HSE06 run on TaMnRu₂ [P4/mmm] finished: unit-cell volume = 58.96 Å³, number of formula units Z = 1, volume per atom = 14.74 Å³
PBE run on Ru₃Cu₃Al₂ [R3̄m] finished: unit-cell volume (hexagonal axes) = 323.4 Å³, number of formula units Z = 3
PBEsol run on Cu10Al3ZnGa2 [Amm2] finished: unit cell volume (32 atoms) = 397.0 Å³
LDA run on Cu2CrS4 [P-42m] finished: conventional cell volume = 129.8 Å³, number of formula units Z = 1, volume per atom = 18.54 Å³
LDA run on shandite-type Ni3Sn2S2 [R-3m] finished: conventional cell volume (hexagonal axes, 21 atoms) = 322.6 Å³
PBE run on TaW₂ [Fmmm] finished: unit cell volume = 200.4 Å³, number of formula units Z = 4
HSEsol run on CsAu₃S₂ [P6₃/mmc] finished: cell volume = 405.2 Å³, number of atoms in the cell = 12
r2SCAN+U+rVV10 run on K₃Na₃CrBr₈ [C2/m] finished: cell volume (Z = 2) = 927.3 Å³
PBEsol run on BaMoAsO6 [P-31c] (remark: doubtful) finished: volume of the unit cell (Z = 2) = 259.7 Å³
r2SCAN run on ScNiZn [Cmcm] finished: cell volume V = 183.1 Å³, number of atoms in the cell = 12
r2SCAN+rVV10 run on Dy₃Hg₄Cd [P4/mmm] finished: unit-cell volume = 189.4 Å³, number of formula units Z = 1, volume per atom = 23.67 Å³
MACE-MPA-0 (machine-learned potential) run on Li2NaTaS4 [P-42m] finished: unit cell volume = 259.3 Å³, number of atoms in the cell = 8
PET-OMAD-S (machine-learned potential) run on Sr₂PdGa₃ [Pmm2] finished: unit cell volume (6 atoms) = 146.8 Å³
PET-MAD-S 1.6 (machine-learned potential) run on Al₅PAs₃Sb [Cm] finished: unit cell volume = 472.3 Å³, number of formula units Z = 2
r2SCAN run on Rb₂TiWO₆ [R3m] finished: unit cell volume (hexagonal axes, 30 atoms) = 394.2 Å³, volume per atom = 13.14 Å³
r2SCAN run on GeSi₄C₅ [I4̄m2] finished: cell volume (20 atoms) = 212.7 Å³